Calculated properties

Mo3 Se8 W1 [P-6m2] by r²SCAN+rVV10 => energy of formation -0.72 eV/atom
Al7 Ir2 Ni3 Pt2 [P4/mmm] by HSE06 => energy of formation -0.95 eV/atom
W5Se8 [C2/m] by LDA (remark: doubtful: it includes the strain energy of another functional's geometry) => energy of formation -0.23 eV/atom
LaVxY1−xO3 (x = 0.25) [P21/c], random solid solution by r²SCAN+U => energy of formation -3.68 eV/atom
Pu3HfO7 [Cmcm] by r²SCAN+U => energy of formation -3.67 eV/atom
Al2 Au6 Ba1 Sn2 [P-1] by r2SCAN => energy of formation -0.40 eV/atom
Mn2 Te4 Ti1 [C2/m] by r2SCAN => energy of formation -0.63 eV/atom
Cu1 Gd1 Mn1 Ni3 [R3m] by r2SCAN => energy of formation -0.25 eV/atom